Simulation summary

Sc9B3In2Sn in P-3m1 / PW91 / unit-cell volume: 305.6 Å³ / number of atoms in the cell: 15
AlNd3S6 in Cmc21, orthorhombic / HSE06+D3 / unit-cell volume: 950.8 Å³ / number of formula units Z: 4
InAlGa2S6 in R3, rhombohedral / PET-MAD-S 1.6 (machine-learned potential) / unit-cell volume (hexagonal axes, 30 atoms): 566.6 Å³ / volume per atom: 18.89 Å³
NbNaO3 in Fd-3m, cubic / r²SCAN / unit-cell volume: 1127 Å³ / number of atoms in the cell: 80
Na2GeClBr3 in Immm, orthorhombic / r²SCAN / unit-cell volume (14 atoms): 425.8 Å³ / volume per atom: 30.41 Å³
B2 AlCo in Pm-3m, cubic / mBEEF / unit-cell volume: 22.25 Å³ / number of formula units Z: 1 / volume per atom: 11.12 Å³
YbNaSe2 in P63/mmc, hexagonal / ωB97X / unit-cell volume (Z = 2): 206.1 Å³
SnRuLi2O6 in Pnn2, orthorhombic / PBEsol / unit-cell volume (20 atoms): 215.3 Å³
NbPt4Zn3 in P4/mmm / r²SCAN / unit-cell volume (Z = 1): 117.4 Å³
Sn4Cu in P4/nbm, tetragonal / PET-OMat-S (machine-learned potential) / unit-cell volume (10 atoms): 244.9 Å³
FeBrCl in Pmm2, orthorhombic / r2SCAN+rVV10 / unit-cell volume: 78.75 Å³ / number of formula units Z: 1
ordered Ba0.5Sr0.5Ga2 in P2/m, monoclinic / PBEsol (remark: doubtful: it relaxed to a cell whose proportions differ from the given one's by over 8%) / unit-cell volume (6 atoms): 161.1 Å³
Sr3AsP2 in P-62m / r2SCAN+rVV10 / unit-cell volume (12 atoms): 348.0 Å³
NaLiTlPO4 in I-4 / MACE-MPA-0 (machine-learned potential) / unit-cell volume (Z = 2): 223.6 Å³
zinc-blende ZnO / PBEsol+D3 / unit-cell volume (8 atoms): 93.51 Å³ / volume per atom: 11.69 Å³
Ti8MgCd3 in C2/m / r²SCAN / unit-cell volume: 437.8 Å³ / number of formula units Z: 2